[r2SCAN+rVV10 with HSE06 band edges] TiO2(112) [I41/amd]/SrTiO3(100) [Pm-3m] heterostructure: VBM of the film relative to the substrate = -0.33 eV, CBM of the film relative to the substrate = -0.08 eV; vs lab value: the interface of SrTiO3 with TiO2 (anatase): valence band offset 0.2 eV (TiO2's edge is the higher)
[r2SCAN+rVV10 with dielectric-dependent hybrid r2SCAN band edges] MgGeAs2(100) [I-42d]/AlInP2(001) [P-4m2] [zincblende (100)] heterostructure, fit 4 (remark: not checked against measurements): VBM of the film relative to the substrate = 0.34 eV, CBM of the film relative to the substrate = -0.35 eV
[r2SCAN+rVV10 with HSE06 band edges] TlCl(110) [Pm-3m]/La2SiO5(010) [P21/c] heterostructure: VBM of the film relative to the substrate = 1.12 eV, CBM of the film relative to the substrate = -2.86 eV
[r2SCAN+rVV10 with HSE06 band edges] CaI2(0001) [P-3m1]/BaMg2P2(0001) [P-3m1] heterostructure: VBM of the film relative to the substrate = -3.06 eV, CBM of the film relative to the substrate = -0.533 eV